Calculated properties

1. NaAgFeCl$_4$ (space group I2$_1$2$_1$2$_1$): r2SCAN+U volume of the unit cell 662.2 Å³, number of atoms in the cell 28
2. SrIn6Zn4 (space group P-6m2): MACE-MPA-0 (machine-learned potential) volume of the unit cell (Z = 1) 262.1 Å³, volume per atom 23.83 Å³